DFT results

formula & space group & case & method & result \\
\hline
Be2B2O5 & Cm & temperature: 300 & Boltzmann equation in r²SCAN & average κ_L (r2SCAN, 300 K) 103.3 W/m-K; lowest directional κ_L at 300 K (r2SCAN, phonon BTE) 74.82 W/m-K; anisotropy factor κ_lat(max)/κ_lat(min) at T = 300 K from the BTE with the r2SCAN meta-GGA 2.12; average relative linewidth ⟨Γ/ω⟩ at 300 K from the r2SCAN phonon Boltzmann equation 0.30 %; fractional contribution of intermode tunnelling to κ_ph at T = 300 K from the phonon Boltzmann equation in r2SCAN 0.00 % \\
NaLuF4 & P-3 & temperature: 300 & Boltzmann equation in r²SCAN & average κ_L (r2SCAN, 300 K) 2.17 W/m-K; lowest directional κ_L at 300 K (r2SCAN, phonon BTE) 2.13 W/m-K; anisotropy factor κ_lat(max)/κ_lat(min) at T = 300 K from the BTE with the r2SCAN meta-GGA 1.06; mean fractional phonon linewidth ⟨Γ/ω⟩ at T = 300 K from r²SCAN 4.1 % \\